Q: What does DFT (r2SCAN) give for TlInTi2O7 [C2]?
A: The volume of the unit cell is 310.6 Å³ and the number of atoms in the cell is 22.

Q: What does hybrid DFT (HSE06) give for Ti<sub>2</sub>Ir<sub>3</sub>Al [P4/mmm]?
A: The unit cell volume is 85.72 Å³, the number of atoms in the cell is 6 and the volume per atom is 14.29 Å³.

Task: estimate the r²SCAN+rVV10 result for SnGeTe<sub>2</sub> [Pm].
Answer: cell volume 120.5 Å³ and number of atoms in the cell 4

Q: What does PET-OMat-S+D3(BJ) (machine-learned potential) give for C10H22 [P-1]?
A: The volume of the unit cell (Z = 1) is 243.6 Å³.

Q: What does WC give for MgZnC<sub>2</sub>N<sub>4</sub> [R-3m]?
A: The conventional cell volume (hexagonal axes) is 259.0 Å³, the number of formula units Z is 3 and the volume per atom is 10.79 Å³.

Q: What does r²SCAN+D4 give for Bi<sub>3</sub>AsS<sub>3</sub> [P2<sub>1</sub>/m]?
A: The cell volume is 382.5 Å³ and the number of formula units Z is 2.

Task: estimate the r²SCAN+rVV10 result for Nb5Ag [Cmmm].
Answer: unit-cell volume (12 atoms) 212.1 Å³

Task: estimate the DFT (PBE) result for MgZn<sub>2</sub> [C2/m].
Answer: conventional cell volume (12 atoms) 202.9 Å³